Simulation summary

Crystal; Symmetry; Functional; Result
CaAcPS; R3m; r2SCAN+rVV10; "cell volume V (hexagonal axes) 329.0 Å³; number of formula units Z 3"
rhombohedral RbLi2YCl6; R-3; r2SCAN; "cell volume V (hexagonal axes) 879.8 Å³; number of formula units Z 3"
Cs2K2Pt2B; I4/mmm; r2SCAN+rVV10; cell volume V (Z = 2) 626.5 Å³
triclinic Fe4GaZn; P-1; r2SCAN+rVV10; "cell volume V 72.31 Å³; number of atoms in the cell 6; volume per atom 12.05 Å³"
tetragonal CsRb2TcO4; I-4; HSE06; "cell volume V 369.2 Å³; number of formula units Z 2"
Janus SnSSe; P3m1; PBE+D3(BJ); "cell volume V 71.76 Å³; number of atoms in the cell 3; volume per atom 23.92 Å³"
Ni2AgAl5; Imm2; SevenNet-l3i5 (machine-learned potential); "cell volume V 229.5 Å³; number of atoms in the cell 16"
Mo2S3Te; Pm; rev-vdW-DF2; "cell volume V (6 atoms) 122.1 Å³; volume per atom 20.34 Å³"
w-BN; -; r2SCAN; cell volume V (4 atoms) 23.59 Å³
monoclinic Cd6S5Se; C2/m; PBE; "cell volume V 507.0 Å³; number of atoms in the cell 24"
In2NSb; R3m; PBEsol; "cell volume V (hexagonal axes) 525.4 Å³; number of formula units Z 6"
monoclinic PdP2; C2/c; LDA; "cell volume V 193.7 Å³; number of formula units Z 4"
tetragonal Rb; I4/mmm; r2SCAN; "cell volume V 189.9 Å³; number of atoms in the cell 2"
cubic CdMg2Sn; F-43m; PBEsol; cell volume V (Z = 4) 364.3 Å³
SbOCl; C2/m; r2SCAN; "cell volume V 275.3 Å³; number of formula units Z 4"
monoclinic Nb2PbO6; C2/c; MACE-MPA-0 (machine-learned potential); "cell volume V 498.0 Å³; number of atoms in the cell 36"